Calculated properties

crystal, method, volume of the conventional unit cell (Z = 2) [Å³]
wurtzite gallium monoarsenide, DFT (r2SCAN), 91.00